{"compound": "MoMgLiF6", "space_group": "P-31c", "method": "r2SCAN+U shifted to the HSE06 gap", "long-wavelength limit of the optical refractive index n∞": 1.56, "ε∞": 2.43, "refractive index at 589 nm": 1.57, "Δn(λ → ∞)": 0.027, "birefringence at 589 nm": 0.028, "Abbe no.": 61}
{"compound": "bixbyite In2O3", "system": "under biaxial strain of +3% in the (111) plane", "method": "PBEsol", "strain energy [meV per atom]": 16.55, "mean in-plane normal stress in the tension-positive convention [GPa]": 6.518}